First-principles data

With LDA, we obtain for Ag2HgSiSTe3 in Cm a unit cell volume of 435.5 Å³, a number of atoms in the cell of 16 and a volume per atom of 27.22 Å³. With HSE06, we obtain for Pb2Sn2Se2TeS in Cm, #8 a unit cell volume (16 atoms) of 467.8 Å³. With optB88-vdW, we obtain for FeAl2O4 in Fd-3m a unit cell volume of 548.2 Å³ and a number of formula units Z of 8. Calculations on SrHfNiAs2 in I-4m2 with vdW-DF-cx yield a unit cell volume (Z = 2) of 210.8 Å³ and a volume per atom of 21.08 Å³. With r2SCAN, we obtain for HgAt2O6 in P21, #4 a unit cell volume (Z = 2) of 275.0 Å³. With PET-OMat-S (machine-learned potential), we obtain for Fe5As in Cmmm a unit cell volume of 142.2 Å³, a number of atoms in the cell of 12 and a volume per atom of 11.85 Å³. With PET-MAD-S 1.6 (machine-learned potential), we obtain for RbLiI2 in Cmcm a unit cell volume of 636.1 Å³ and a number of atoms in the cell of 16. With r2SCAN+D3(BJ)-ATM, we obtain for CsReCl6 in R-3, #148 a unit cell volume (hexagonal axes) of 666.1 Å³ and a number of atoms in the cell of 24. Calculations on Mn3Ge in R-3m, #166 with PBEsol yield a unit cell volume (hexagonal axes, 12 atoms) of 139.1 Å³. With r2SCAN, we obtain for SrCaMnP2 in Cc, #9 a unit cell volume (20 atoms) of 475.6 Å³. With r2SCAN+rVV10, we obtain for TiSn2Se6 in C2/m, #12 a unit cell volume of 454.0 Å³ and a number of formula units Z of 2. Calculations on alpha-germanium telluride with MACE-MPA-0 (machine-learned potential) yield a unit cell volume (hexagonal axes, 6 atoms) of 171.5 Å³. Calculations on In2HfO5 in Cmcm with r2SCAN yield a unit cell volume (Z = 4) of 457.0 Å³. Calculations on SrAl2S2Se2 in Cccm, #66 with PBEsol yield a unit cell volume (28 atoms) of 686.5 Å³. Calculations on TiV2CrN4 in Cmmm, #65 with PET-OMat-S (machine-learned potential) yield a unit cell volume (Z = 2) of 143.0 Å³. Calculations on MgSc2O4 in Cmce with SevenNet-0+D3(BJ) (machine-learned potential) yield a unit cell volume of 321.4 Å³ and a number of atoms in the cell of 28. Calculations on Pb2Cd2S3Te in Pm, #6 with HISS yield a unit cell volume of 240.4 Å³ and a number of formula units Z of 1. With HSE06, we obtain for Y3CuPbS7 in P63 a unit cell volume of 518.8 Å³, a number of atoms in the cell of 24 and a volume per atom of 21.62 Å³. With r2SCAN, we obtain for Ag3PTe2S2 in Pmn21, #31 a unit cell volume (16 atoms) of 402.2 Å³. Calculations on MgMnIn4Se8 in R3m, #160 with PBEsol (remark: not the ground state) yield a unit cell volume (hexagonal axes) of 1065 Å³ and a number of atoms in the cell of 42. With rev-vdW-DF2, we obtain for SnZnO2 in P4mm, #99 a unit cell volume (Z = 3) of 205.7 Å³. With MS-B86bl, we obtain for rock-salt HfN in Fm-3m a unit cell volume (8 atoms) of 92.10 Å³. Calculations on MgNb2Rh3 in P4/mmm, #123 with r2SCAN+rVV10 yield a unit cell volume of 91.60 Å³ and a number of formula units Z of 1. With r2SCAN, we obtain for L10 NiPd in P4/mmm a unit cell volume of 25.81 Å³, a number of formula units Z of 1 and a volume per atom of 12.91 Å³.